First-principles data

Li3OF (space group R-3c) was studied in DFT (r2SCAN), where its heat of formation equals -2.4 eV per atom.
C8H9BrO2 (space group Pnma) was studied in r2SCAN+rVV10, where its 2p orbital population per C atom (occupied states) equals 2.7, its normalized first moment of the occupied C 2p projected density of states about the VBM equals -5.39 eV, its 1s orbital population per H atom (occupied states) equals 0.6, its normalized first moment of the occupied H 1s projected density of states about the VBM equals -5.74 eV, its 2p orbital population per O atom (occupied states) equals 4.1 and its normalized first moment of the occupied O 2p projected density of states about the VBM equals -4.87 eV.